First-principles data

monoclinic WSSe (space group Pm), +2.25% [001] uniaxial strain by rev-vdW-DF2 (remark: doubtful) => effective mass of electrons 0.52 m₀
SrPb2O2Cl2 (space group C2/m) by r2SCAN+rVV10 => effective mass of electrons 0.61 m₀